At the r2SCAN level, VCoGa2 in P4/mmm, #123 shows a mean Bader charge (V) of 0.64 e, a mean Bader charge (Co) of -0.36 e and a mean Bader charge (Ga) of -0.14 e.
At the r2SCAN with HSE06 band edges level, a Si_V center in V2O3(SeO4)2 in C2/c, #15 shows a zero phonon line (hole capture at charge -1) of 3.06 eV, a relaxation energy (hole capture at charge -1) of 1.27 eV, a mean phonon energy (hole capture at charge -1) of 82 meV, a classical barrier to nonradiative capture (hole capture at charge -1) of 0.63 eV, an emission peak if radiative (hole capture at charge -1) of 1.79 eV and an emission width at 300 K (hole capture at charge -1) of 0.79 eV.